DFT results

In4PAs3 [#115] | GFN1-xTB (tight binding) | unit cell volume 221.4 Å³ | number of formula units Z 1 | volume per atom 27.67 Å³
La5CuTi2O7S5 [Pmm2] | DFT-r2SCAN | conventional cell volume 360.2 Å³ | number of formula units Z 1